Computed values

Crystal & Functional & Remark & Elastic modulus [GPa] & Mean number of nearest neighbours & Mean bond length ⟨d⟩ [Å] & Formation energy [eV atom⁻¹] & Mean normal stress (positive in compression) [GPa] \\
\hline
amorphous C49H40Si11 (1.890 g/cm3) & r2SCAN+rVV10 & a learned potential made the glass & 104.263 & 3.547 & 1.669 & 0.137 & 3.717 \\